Al2InGaPSb3 in Amm2 was studied in DFT (r2SCAN), where its softest optical mode frequency at q = 0 (negative if unstable) equals 34.42 cm-1.
AgNCO in P21/m was studied in r2SCAN+D3(BJ), where its softest optical mode frequency at q = 0 (negative if unstable) equals 31.04 cm-1.
scheelite calcium wolframate (+2.25% shear strain between [110] and [001]) was studied in hybrid DFT (HSE06), where its softest optical mode frequency at q = 0 (negative if unstable) equals 84.33 cm-1.
Within SevenNet-l3i5 (machine-learned potential), FeIrSrB2 in No. 119 is found to have a softest optical mode frequency at q = 0 (negative if unstable) of 76.83 cm-1.
Mn2FeIn in P4/mmm was studied in DFT (PBEsol), where its softest optical mode frequency at q = 0 (negative if unstable) equals 127.7 cm-1.
Within DFT (PBEsol), LaCa4B3O10 in No. 8 (at 10 GPa) is found to have a softest optical mode frequency at q = 0 (negative if unstable) of 38.39 cm-1, a direction-averaged optical dielectric constant of 3.376 and a long-wavelength refractive index n_∞ averaged over polarisation directions of 1.837.
Within SevenNet-0 (machine-learned potential), Mo8Ta in No. 139 is found to have a softest optical mode frequency at q = 0 (negative if unstable) of 76.51 cm-1.
Within DFT (r2SCAN), InAl4NPAs3 in No. 8 (on the lattice of Al4GaNPAs3) is found to have a softest optical mode frequency at q = 0 (negative if unstable) of 77.56 cm-1.